Computed values

We ran PET-OMAD-S (machine-learned potential) on hexagonal Ni<sub>2</sub>PAs in P-6m2, no. 187 and found that its unit cell volume (4 atoms) is 52.16 Å³ and its volume per atom is 13.04 Å³.
We ran MS1 on Ti7InN2 in Fm-3m and found that its unit cell volume (40 atoms) is 584.9 Å³.
When rhombohedral Ti<sub>2</sub>AlRuO<sub>6</sub> in R3, no. 146 is calculated with SevenNet-0 (machine-learned potential), the unit cell volume (hexagonal axes, 30 atoms) is 301.3 Å³.
We ran PET-OMat-S (machine-learned potential) on In2Ga3P4As in Cm and found that its unit cell volume is 470.5 Å³ and its number of atoms in the cell is 20.